Calculated properties

KPbSe2Tl (No. 12)
functional: r²SCAN+rVV10
energy above hull: 73 meV/atom
cohesive energy: 3.10 eV/atom
density: 6.09 g/cm³
formation energy with spin-orbit coupling: -0.693 eV/atom

BrCl2Tl3 (No. 71)
functional: r²SCAN+rVV10
energy above hull: 40 meV/atom
cohesive energy: 2.95 eV/atom
density: 6.32 g/cm³
formation energy with spin-orbit coupling: -1.001 eV/atom

Nb2PRbS10 (No. 7)
functional: r2SCAN
energy above hull: 0.0 meV/atom
cohesive energy: 4.19 eV/atom
density: 2.96 g/cm³

CaH8MgZn2 (No. 147)
functional: r2SCAN
energy above hull: 53 meV/atom
cohesive energy: 2.32 eV/atom
density: 2.53 g/cm³